| crystal | space group | theory | result |
|---|---|---|---|
| Au$_{3}$SnP$_{7}$ | P2$_{1}$/m, no. 11 | DFT-r2SCAN | unit cell volume 427.7 Å³; number of atoms in the cell 22; volume per atom 19.44 Å³ |
| PbSnO3 | R-3c | DFT-PBEsol | unit cell volume (hexagonal axes, Z = 6) 404.2 Å³ |
| ZrGeSb | P4/nmm, no. 129 | vdW-DF-cx | unit cell volume (6 atoms) 124.4 Å³ |
| Al$_{2}$TaC$_{3}$ | P-3m1, no. 164 | PET-OMat-S (machine-learned potential) | cell volume V (6 atoms) 62.26 Å³ |
| PdGeO$_{3}$ | C2/m, no. 12 | r2SCAN+rVV10 | cell volume V (20 atoms) 240.8 Å³; volume per atom 12.04 Å³ |
| Ti$_{2}$ZrC$_{3}$ | I4/mmm, no. 139 | PET-MAD-S 1.6 (machine-learned potential) | volume of the unit cell (12 atoms) 135.6 Å³ |
| Fe$_{3}$Co | Cmmm, no. 65 | EAM (force field) | unit cell volume (Z = 2) 92.39 Å³; volume per atom 11.55 Å³ |
| rock-salt ScSe | - | vdW-DF-C09 | unit-cell volume (8 atoms) 159.8 Å³; volume per atom 19.97 Å³ |
| coulsonite (FeV$_{2}$O$_{4}$) | - | r2SCAN+U+rVV10 | unit cell volume 604.2 Å³; number of atoms in the cell 56 |
| Cr$_{2}$VS$_{4}$ | C2/m, no. 12 | r2SCAN+rVV10 | cell volume (14 atoms) 231.3 Å³ |
| Y4CN | Imma | r2SCAN+rVV10 | unit-cell volume (Z = 4) 520.3 Å³ |
| K4AuCuAsP | Cm | DFT-HSE06 | unit cell volume 452.6 Å³; number of atoms in the cell 16 |
| PtCuAl$_{2}$ | Cmme, no. 67 | N12 | volume of the conventional unit cell (16 atoms) 219.0 Å³ |
| WMoNi3Al7 | P312 | DFT-PBE | volume of the conventional unit cell (12 atoms) 169.3 Å³ |
| C15 YIr$_{2}$ | - | DFT-r2SCAN | unit cell volume 428.4 Å³; number of formula units Z 8; volume per atom 17.85 Å³ |
| RhCu2Ga | P4/mmm | DFT (LDA) | conventional cell volume 48.91 Å³; number of atoms in the cell 4 |
| TiAl3-type TaPd$_{3}$ | - | DFT-r2SCAN | cell volume (8 atoms) 121.9 Å³ |
| CrSi$_{3}$ | P2$_{1}$/m, no. 11 | DFT-r2SCAN | unit-cell volume (Z = 8) 440.6 Å³ |
| MgW$_{2}$O$_{6}$ | Pmn2$_{1}$, no. 31 | r2SCAN+U | conventional cell volume (Z = 2) 208.3 Å³; volume per atom 11.57 Å³ |
| Mg$_{3}$Cu$_{2}$Ag$_{3}$ | P-62m, no. 189 | AM05 | unit cell volume 131.0 Å³; number of formula units Z 1 |
| CuAu$_{2}$F$_{12}$ | C2/c, no. 15 | DFT-r2SCAN | volume of the conventional unit cell (Z = 4) 768.6 Å³ |
| AuCuAl$_{2}$O$_{4}$ | P-6m2, no. 187 | LDA+U | cell volume V 82.23 Å³; number of formula units Z 1 |
| Ba$_{2}$ZrTiO$_{6}$ | P4/mmm, no. 123 | DFT-PBEsol | cell volume V (10 atoms) 136.5 Å³; volume per atom 13.65 Å³ |
| Cs$_{2}$SeBr$_{6}$ | Fm-3m, no. 225 | PET-OMat-S (machine-learned potential) | conventional cell volume (Z = 4) 1391 Å³ |